Computed values

1. SnAgPt6 [P4/mmm, tetragonal]: r²SCAN nearest-neighbour Pt–Ag distance 2.82 Å, d_NN(Pt–Pt) 2.82 Å, nearest-neighbour Pt–Sn distance 2.82 Å
2. Ba3O6P [Cm, monoclinic]: r²SCAN K/μ 2.96, longitudinal wave speed c_L 3.89 km s⁻¹, transverse speed of sound 1.88 km s⁻¹, average speed of sound 2.11 km s⁻¹, Debye temperature (Θ_D) 235 K, minimum lattice thermal conductivity κ_min 0.59 W/mK
3. Sn2Ir2Mg [P-3m1, trigonal]: PBEsol lowest Γ-point phonon frequency excluding acoustic modes (imaginary reported as negative) 75.91 cm-1, ρ_ph(300 K) in the ab plane 13.31 uOhm cm, c-axis ρ_e-ph at room temperature 19.94 uOhm cm, λ_e-ph 0.316, electronic mean free path ℓ at room temperature 9.533 nm
4. Pu3Ce4O12 [P-1, triclinic]: r²SCAN+U Ce spin moment magnitude (with SOC) 0.75 μB, net spin moment with SOC 15.48 μB per formula unit
5. Nb2Ac5O12 [C2/m, monoclinic]: r²SCAN number of 6d electrons per actinium atom in filled states 1.0, occupied Ac 6d band center relative to the valence band maximum -4.07 eV, number of 5f electrons per actinium atom in filled states 0.4, occupied Ac 5f band center relative to the valence band maximum -3.46 eV, number of 4d electrons per niobium atom in filled states 2.7, occupied Nb 4d band center relative to the valence band maximum -5.21 eV
6. TaTiBiO6 [P-31c, trigonal]: r²SCAN elastic constant C11 305 GPa, elastic constant C12 138 GPa, elastic constant C13 101 GPa, elastic constant C33 175 GPa, elastic constant C44 74.5 GPa, elastic constant C15 24.5 GPa
7. ZnCo2Nb [Fm-3m, cubic], (001)-plane biaxial strain: -1.2%: LDA N(E) within ~0.2 eV of E_F 0.885 states/eV per atom, average band velocity magnitude at E_F 2.283 10⁵ m/s, max. atomic spin moment m_s 0.000 μB
8. PtTaSe5 [Cmcm, orthorhombic]: r²SCAN+rVV10 total DOS at the Fermi energy calculated with SOC 0.20 per eV per atom